Simulation summary

WO₈P₂ in C2/m, electrons as charge carriers
functional: HSE06+SOC
maximum power factor divided by relaxation time at 300 K: 23 ×10¹⁰ W/(m K² s)
maximum power factor divided by relaxation time at 600 K: 43 ×10¹⁰ W/(m K² s)
maximum power factor divided by relaxation time at 900 K: 53 ×10¹⁰ W/(m K² s)

Hg₂P₃Cl in C2/c, electrons as charge carriers
functional: HSE06+SOC
maximum power factor divided by relaxation time at 300 K: 4.6 ×10¹⁰ W/(m K² s)
maximum power factor divided by relaxation time at 600 K: 14 ×10¹⁰ W/(m K² s)
maximum power factor divided by relaxation time at 900 K: 28 ×10¹⁰ W/(m K² s)

BiBa₅SbO₂ in P4/mmm, holes in the valence band
functional: HSE06+SOC
maximum power factor divided by relaxation time at 300 K: 3.5 ×10¹⁰ W/(m K² s)
maximum power factor divided by relaxation time at 600 K: 11 ×10¹⁰ W/(m K² s)
maximum power factor divided by relaxation time at 900 K: 19 ×10¹⁰ W/(m K² s)

tetragonal PtS, electrons as charge carriers
functional: HSE06+SOC
(S²σ/τ)_max at T = 300 K subject to abs(S) ≥ 100 μV/K: 11 ×10¹⁰ W/(m K² s)

Rb₂Te₅ in C2/m, holes in the valence band
functional: r2SCAN+SOC
remark: The undoped crystal's own electrons and holes change the coefficient by 10 μV/K or more up to 10¹⁸ per cm³ at 600 K and up to 10¹⁹ at 900 K, and the second set's often at heavier doping and lower temperature too. Those values, of which some even have their sign reversed, hang on the gap, and on giving electrons and holes the same relaxation time. r2SCAN usually makes a gap too narrow. HSE06 gives these bands a gap of 0.76 eV
maximum power factor divided by relaxation time at 300 K: 13 ×10¹⁰ W/(m K² s)
maximum power factor divided by relaxation time at 600 K: 30 ×10¹⁰ W/(m K² s)
maximum power factor divided by relaxation time at 900 K: 42 ×10¹⁰ W/(m K² s)

TiO2(B) in C2/m, holes
functional: HSE06+SOC
remark: The holes are so heavy that they may hop rather than move in bands, which the calculation assumes
maximum power factor divided by relaxation time at 300 K: 16 ×10¹⁰ W/(m K² s)
maximum power factor divided by relaxation time at 600 K: 27 ×10¹⁰ W/(m K² s)
maximum power factor divided by relaxation time at 900 K: 29 ×10¹⁰ W/(m K² s)

KCuS in Pnma, electrons
functional: r2SCAN+SOC
maximum power factor divided by relaxation time at 300 K: 4.8 ×10¹⁰ W/(m K² s)
maximum power factor divided by relaxation time at 600 K: 15 ×10¹⁰ W/(m K² s)
maximum power factor divided by relaxation time at 900 K: 30 ×10¹⁰ W/(m K² s)

HgCu₂SiTe₃S in Cm, electrons as charge carriers
functional: r2SCAN+SOC
remark: The undoped crystal's own electrons and holes change the coefficient by 10 μV/K or more up to 10¹⁹ per cm³ at 600 K and up to 10¹⁹ at 900 K, and the second set's often at heavier doping and lower temperature too. Those values hang on the gap, and on giving electrons and holes the same relaxation time. r2SCAN usually makes a gap too narrow. HSE06 gives these bands a gap of 0.70 eV
(S²σ/τ)_max at T = 300 K subject to abs(S) ≥ 100 μV/K: 1.9 ×10¹⁰ W/(m K² s)
(S²σ/τ)_max at T = 600 K subject to abs(S) ≥ 100 μV/K: 8.0 ×10¹⁰ W/(m K² s)
(S²σ/τ)_max at T = 900 K subject to abs(S) ≥ 100 μV/K: 23 ×10¹⁰ W/(m K² s)

Zn₂SiTe₄ in I4̄2m, electrons as charge carriers
functional: r2SCAN+SOC
(S²σ/τ)_max at T = 300 K subject to abs(S) ≥ 100 μV/K: 3.1 ×10¹⁰ W/(m K² s)
(S²σ/τ)_max at T = 600 K subject to abs(S) ≥ 100 μV/K: 15 ×10¹⁰ W/(m K² s)

Ba2CaS3 in P-3m1, holes
functional: HSE06+SOC
maximum power factor divided by relaxation time at 300 K: 10 ×10¹⁰ W/(m K² s)
maximum power factor divided by relaxation time at 600 K: 32 ×10¹⁰ W/(m K² s)
maximum power factor divided by relaxation time at 900 K: 49 ×10¹⁰ W/(m K² s)

MgCdZn2O4 in I-42m, electrons
functional: r2SCAN+SOC
maximum power factor divided by relaxation time at 300 K: 1.9 ×10¹⁰ W/(m K² s)
maximum power factor divided by relaxation time at 600 K: 5.3 ×10¹⁰ W/(m K² s)
maximum power factor divided by relaxation time at 900 K: 9.6 ×10¹⁰ W/(m K² s)

Cd₄TeSeS₂ in I4̄2m, electrons as charge carriers
functional: r2SCAN+SOC
maximum power factor divided by relaxation time at 300 K: 1.3 ×10¹⁰ W/(m K² s)
maximum power factor divided by relaxation time at 600 K: 3.7 ×10¹⁰ W/(m K² s)
maximum power factor divided by relaxation time at 900 K: 6.7 ×10¹⁰ W/(m K² s)